DFT results

formula, space group, case, theory, remark, result
K2NaAsI6, R3, -, r²SCAN+rVV10, -, enthalpy of formation -1.0 eV/atom
RbLiSe, "P4/nmm, no. 129", -, r²SCAN+rVV10, -, closest Li–Se contact distance 2.66 angstrom; closest Rb–Li contact distance 3.42 angstrom
Rh4As4Se3S, "R3, no. 146", -, GW (G0W0@r²SCAN), -, calculated E_gap 1.7 eV
BaV2O6·H2O, "P212121, no. 19", -, r²SCANh, -, calculated E_gap 4.5 eV
GeO, "Pmn21, no. 31", -, DFT (LDA), -, average volume per atom 15 Å³/atom
PbAlO(BO3), Pnma, -, HSE06+D3, -, calculated minimum direct band gap 4.00 eV
inverse perovskite Sr3PbO, -, n-type conduction, r²SCAN+SOC, "The undoped crystal's own electrons and holes change the coefficient by 10 μV/K or more up to 10¹⁹ per cm³ at 300 K, up to 10²⁰ at 600 K and up to 10²⁰ at 900 K, and the second set's often at heavier doping and lower temperature too. Those values, of which some even have their sign reversed, hang on the gap, and on giving electrons and holes the same relaxation time. r2SCAN usually makes a gap too narrow. HSE06 gives these bands a gap of 0.02 eV", maximum power factor divided by relaxation time at room temperature 7.3 ×10¹⁰ W/(m K² s); maximum power factor divided by relaxation time at 600 K 12 ×10¹⁰ W/(m K² s); maximum power factor divided by relaxation time at 900 K 23 ×10¹⁰ W/(m K² s)
Pd5Te8Se2, Cm, -, DFT-HSE06, -, calculated E_g (with SOC) 0.00 eV
ThRhAs, "F-43m, no. 216", lattice parameters set to ThRhSb values, MACE-MPA-0 (machine-learned potential), -, longitudinal sound speed in the polycrystalline material 2.760 km s⁻¹; S-wave velocity of the polycrystalline material 1.159 km s⁻¹; Debye characteristic temperature from elastic data 133.7 K
ZnSc2S4 thiospinel, -, "Zn_S, in the growth limit that most favours this defect", r²SCAN with HSE06 band edges, -, defect formation energy at the valence band maximum (q = +2) -0.77 eV; defect formation energy at the valence band maximum (q = +1) 0.72 eV; defect formation energy at the valence band maximum (q = 0) 2.28 eV
Y2SiO4(CO3), "P-1, no. 2", -, DFT-r2SCAN, -, C24 -1.3 GPa; C25 -3.2 GPa; C26 12.0 GPa; C34 16.5 GPa; C35 5.6 GPa; C36 4.1 GPa
Sc3Hf2N4, "C2/m, no. 12", spin-orbit: if heavy, "the bands' velocities (r²SCAN, with PBEsol's spin-orbit correction)", -, r2SCAN plasma energy including any spin-orbit correction 3.34 eV
SrMgV(PO4)2, "P-1, no. 2", -, r²SCAN+U, -, C11 197 GPa; C12 60.0 GPa; C13 58.5 GPa; C22 81.9 GPa; C23 65.7 GPa; C33 151 GPa
Ca3MnNi8, "R3m, no. 160", -, DFT-r2SCAN, -, Fermi-level density of states 0.63 per eV per atom
ScCo4Ga3, "P4/mmm, no. 123", -, DFT-r2SCAN, -, (ρλ)_max (worst transport axis) 39.9 ×10⁻¹⁶ Ω m²
Sn2WMoS8, "P3m1, no. 156", -1.5% axial strain in the [1-100] direction, HSE06+D3(BJ), "doubtful: the step to a band edge, which was taken from another method's bands, may not hold here", calculated E_gap 0.2 eV
Sr3Fe2O5, "Cmmm, no. 65", -, r²SCAN+U, -, average volume per atom 14 Å³/atom
ScSb3Te6, "R-3m, no. 166", Zr_Sc, r²SCAN+rVV10 with HSE06 band edges, further charges may be stable, (0/+1) CTL above the VBM 0.92 eV; (0/+1) CTL below the CBM 0.06 eV
wurtzite InP, "P63mc, no. 186", -, r²SCAN+rVV10, -, splitting of the top two valence bands 0.00 eV
K2Ir(NH3)Cl5, "Pnma, no. 62", "(100) surface, H termination above NH2 (out of NH2Cl), Cl (out of NH2Cl) and IrCl2", DFT-r2SCAN, -, outward relaxation of surface H atoms relative to the slab center 0.06 angstrom
Ti4NbS5Se5, "P3m1, no. 156", -, r²SCAN+rVV10, -, average volume per atom 21 Å³/atom
Bi2O2Se(112) [I4/mmm] grown on Ag2ZnSiO4(010) [Pc], -, -, r²SCAN+rVV10, -, work of separation per unit area 1.26 J/m^2; d_min (film–substrate) 2.24 angstrom
V2FePt, P4/mmm, -, DFT-r2SCAN, -, free-carrier plasma frequency 4.52 eV; root mean square (RMS) electron velocity on the Fermi surface 3.86 ×10⁵ m/s; ρλ 9.81 ×10⁻¹⁶ Ω m²; minimum plasma energy ħω_p 2.57 eV; highest plasma frequency ω_p in any direction 5.23 eV; best-axis ρλ 7.21 ×10⁻¹⁶ Ω m²
AgCuAl2S4, "I-42m, no. 121", -, rev-vdW-DF2, -, average volume per atom 20 Å³/atom